tetragonal BiPd₁₂Y₃ (P4/mmm, tetragonal) was studied in DFT-r2SCAN, where its optical dielectric constant (real part, 633 nm) equals 9.7 and its imaginary relative permittivity (2nk) at 633 nm equals 20.

Within DFT-r2SCAN, monoclinic GaZn₃Cu₂ (C2/m, monoclinic) is found to have an optical dielectric constant (real part, 633 nm) of -6.4 and an imaginary relative permittivity (2nk) at 633 nm of 27.

Within DFT-r2SCAN, Y2Ir4InSn3 (P-4m2) is found to have an optical dielectric constant (real part, 633 nm) of 1.2 and an imaginary relative permittivity (2nk) at 633 nm of 16.

Within DFT-r2SCAN, cubic NiCo₇ (Fm3̄m, cubic) is found to have an optical dielectric constant (real part, 633 nm) of -9.5 and an imaginary relative permittivity (2nk) at 633 nm of 20.

orthorhombic Zn₈Cu₂Pd (Imm2, orthorhombic) was studied in DFT-r2SCAN, where its optical dielectric constant (real part, 633 nm) equals -9.6 and its imaginary relative permittivity (2nk) at 633 nm equals 17.

Within DFT-r2SCAN, rhombohedral Al₈NbHf₃ (R3m, rhombohedral) is found to have an optical dielectric constant (real part, 633 nm) of 5.5 and an imaginary relative permittivity (2nk) at 633 nm of 31.

Within DFT-r2SCAN, monoclinic Pd₈PTe₂ (C2/m, monoclinic) is found to have an optical dielectric constant (real part, 633 nm) of -1.2 and an imaginary relative permittivity (2nk) at 633 nm of 15.

cubic Sn₆Rh₇Hf₄ (Im3̄m, cubic) was studied in DFT-r2SCAN, where its optical dielectric constant (real part, 633 nm) equals 11 and its imaginary relative permittivity (2nk) at 633 nm equals 28.